When interfacial Te occupying the Si site in the C54-TiSi2(010)/Si(001) contact (1.35 x 10^14 cm^-2) is calculated with DFT-r2SCAN (remark: a nearly equal site gives another shift; the contact is strongly strained; an idealized interface; this method failed its lab check), the −E_seg for a dopant on the Si site in bulk C54-TiSi2, with E_seg = E(main interface site) − E(bulk) is 0.66 eV.
When BiRhS2 (space group P3m1, no. 156) is calculated with r2SCAN+rVV10, the intraband plasma frequency is 4.44 eV, the root-mean-square Fermi velocity is 9.77 ×10⁵ m/s, the product of resistivity and mean free path is 24.9 ×10⁻¹⁶ Ω m², the minimum plasma frequency is 1.26 eV, the ω_p,max is 5.36 eV and the ρλ along the most favorable axis is 17.2 ×10⁻¹⁶ Ω m².
When Au2Ag6Bi (space group Immm, no. 71) (shear strain of +0.75% between the [100] and [001] directions) is calculated with DFT-PBEsol, the elastic strain energy is 0.148 meV atom⁻¹ and the shearing stress is 0.344 GPa.
We ran DFT-HSE06 on MnGa2SeS3 (space group P1, no. 1) and found that its high-frequency dielectric constant is 5.36, its index of refraction (n) is 2.32, its Δn is 0.029, its sub-bandgap reflectance is 0.157 and its electronic part of the polarisability (α_el) is 22.5 Å³ per formula unit.
We ran DFT-r2SCAN on TaNiRuCu (space group Pmmm) and found that its elastic modulus c11 is 342 GPa, its elastic modulus c12 is 238 GPa, its elastic modulus c13 is 183 GPa, its elastic modulus c22 is 349 GPa, its elastic modulus c23 is 156 GPa and its elastic modulus c33 is 336 GPa.
We ran DFT-r2SCAN on Bi5In2O12 (space group C2/m) and found that its net μ_spin (SOC) is 0.98 μB per formula unit.
We ran DFT-r2SCAN on Ca3As2P (space group P-62m, no. 189) and found that its atomic volume is 25.5 Å³/atom.
We ran DFT-r2SCAN on β1-NiZn and found that its width of the hyperbolic region is 0.00 eV and its mean interband ε″ (800–2500 nm) is 20.
When MgZn2As2 (space group P-3m1) is calculated with DFT-r2SCAN, the D_calc is 5.34 g/cm³, the formation energy with respect to competing phases is -20 meV atom⁻¹ and the atomization energy per atom is 2.50 eV per atom.
When Hf2Zr2C3 (space group P4/mmm, no. 123) is calculated with DFT-r2SCAN, the E_form is -0.82 eV per atom.
We ran PBEsol+D3(BJ) on ordered Cs0.5K0.5InF3 (space group R3, no. 146) ((10-10) biaxial strain, ε = +2.4%) and found that its calculated direct gap E_g,dir is 3.332 eV.
When MoNiRh (space group Imm2, no. 44) is calculated with DFT-r2SCAN, the calculated energy gap is 0.00 eV.
When Nd3CuGeSe7 (space group P63, no. 173) is calculated with r2SCAN+rVV10, the ab-plane hole mass is 0.76 m₀ and the c-axis hole effective mass is 4.0 m₀.
We ran DFT-r2SCAN on KSn2 (space group P63/mmc, no. 194) and found that its density of states at the Fermi level with spin-orbit coupling is 0.39 per eV per atom.
We ran DFT-r2SCAN on Ca3PdZn2 (space group Pnma, no. 62) and found that its calculated energy gap is 0.00 eV.
We ran v2-sregTM on manganese tetraboride (space group Immm, no. 71) and found that its density of electronic states g(E) within roughly 0.2 eV on either side of the Fermi level is 0.117 states/eV per atom, its spin polarisation near the Fermi level is -20.85 % and its max. atomic spin moment m_s is 0.616 μB.
We ran r2SCAN+rVV10 on GaPaCl5 (space group C2/c) and found that its principal component of the electric field gradient at the gallium site is -1.65 ×10²¹ V/m², its EFG asymmetry (Ga) is 0.14, its magnitude of the Ga quadrupole coupling constant is 6.83 MHz and its position of the highest-frequency peak in the gallium NQR spectrum is 3.43 MHz.
We ran PBE0 on the boron vacancy neighboring the nitrogen vacancy in cubic boron nitride and found that its (2+/+) defect level above the top of the valence band is 1.52 eV, its (+/0) defect level above the top of the valence band is 2.19 eV, its (0/-) defect level above the top of the valence band is 2.81 eV and its (-/2-) defect level above the top of the valence band is 3.27 eV.
When CoFe3Te4 (space group P2/m, no. 10) is calculated with DFT-r2SCAN, the largest local moment is 3.17 μB, the volume magnetization μ_0M is 0.00 T, the spin polarization ratio at the Fermi energy (absolute value) is 0.00 % and the E(lowest non-FM order) − E(FM) is -52 meV per magnetic atom.
We ran DFT-r2SCAN on AlRhO3 (space group P63/mmc, no. 194) and found that its high-frequency dielectric constant is 5.57, its ε_0 − ε_∞ is 4.51, its index of refraction (n) is 2.36, its Δn is 0.502, its sub-bandgap reflectance is 0.164 and its electronic part of the polarisability (α_el) is 7.12 Å³ per formula unit.
We ran DFT-r2SCAN on NaCd4P3 (space group R-3m) and found that its highest longitudinal-optic (LO) polar mode frequency is 303 cm⁻¹.
We ran DFT-r2SCAN on NiAgZn4 (space group C2/m) and found that its elastic modulus c44 is 71.7 GPa, its elastic modulus c55 is 51.5 GPa, its elastic modulus c66 is 77.0 GPa, its elastic modulus c15 is -20.8 GPa, its elastic modulus c25 is -8.1 GPa and its elastic modulus c35 is 30.9 GPa.
We ran r2SCAN+rVV10 on Rb2NbCl4F2 (space group C2/m) and found that its energy above the hull (EAH) is 0.0 meV atom⁻¹, its atomization energy per atom is 4.18 eV per atom and its D_calc is 3.24 g/cm³.
When Hf2Zn2Sn (space group Cmmm) is calculated with DFT-r2SCAN, the partial DOS of Hf 5d states at E_F per eV and Hf atom is 0.81, the partial DOS of Zn 3d states at E_F per eV and Zn atom is 0.018, the partial DOS of Sn 5s states at E_F per eV and Sn atom is 0.023 and the partial DOS of Sn 5p states at E_F per eV and Sn atom is 0.11.
When Y2Cu2P3 (space group C2/m, no. 12) is calculated with DFT-r2SCAN, the E_form is -1.10 eV per atom.
We ran GFN1-xTB (tight binding) on ordered Ga0.5Al0.5As0.75Sb0.25 (space group R3m, no. 160) and found that its incompressibility is 61 GPa.
When free carriers (electrons) in benitoite-type BaSnSi3O9 is calculated with HSE06 + SOC, the thermopower at 600 K for a doping level of 1e+18 cm⁻³ is -496 μV/K, the thermopower at 600 K for a doping level of 1e+19 cm⁻³ is -300 μV/K and the thermopower at 600 K for a doping level of 1e+20 cm⁻³ is -125 μV/K.
When Y2Ru12Si7 (space group P-6, no. 174) is calculated with DFT-r2SCAN, the σ_abs/V for a small spherical nanoparticle in water at λ = 400–700 nm is 14 μm²/μm³ and the σ_abs/V for a small spherical nanoparticle in water at λ = 700–1350 nm is 4.9 μm²/μm³.
When cubic BaZrO3 (100)/cubic InP (100), coincidence cell 2 is calculated with r2SCAN+rVV10, the work of separation (WoS) is 1.19 J m⁻², the minimum interfacial distance is 2.13 Å and the interface dipole potential is -0.562 eV.
We ran HSE06+BSE on CsHgNO3Cl2 (space group P63/mmc, no. 194) and found that its binding energy of the first direct exciton is 3.135 eV.
We ran DFT-r2SCAN on V5Pt (space group Cmmm, no. 65) and found that its atomic volume is 13.5 Å³/atom.
When Ag2ScAlO4 (space group P-3m1) (at 300 K) is calculated with DFT-r2SCAN, the ω at 50% κ_ph accumulation (100 nm grains) is 145 cm⁻¹ and the ω at 90% κ_ph accumulation (100 nm grains) is 339 cm⁻¹.